Simulation summary

According to r2SCAN meta-GGA, Mo₂TcB₂ in #127 has a volume of the unit cell (Z = 2) of 110.9 Å³.
At the r2SCAN meta-GGA level, LaTcSi in P4/nmm shows a volume of the conventional unit cell of 131.9 Å³ and a number of formula units Z of 2.